Hf$_{4}$C$_{2}$SbS (space group P$\bar{6}$m2, hexagonal)
functional: r²SCAN
E_above_hull: 20 meV per atom
cohesive energy E$_{c}$: 6.93 eV per atom
Fermi-level density of states: 0.32 per eV per atom
band-structure Sommerfeld coefficient γ$_{band}$: 6.00 mJ/(mol K²)
D$_{calc}$: 11.52 g cm⁻³
spin-orbit-corrected formation energy per atom: -1.156 eV per atom

La2Ru2Ga (space group C2/c)
functional: r²SCAN
E_above_hull: 31 meV per atom
cohesive energy E$_{c}$: 5.10 eV per atom
Fermi-level density of states: 0.41 per eV per atom
band-structure Sommerfeld coefficient γ$_{band}$: 4.80 mJ/(mol K²)
D$_{calc}$: 8.27 g cm⁻³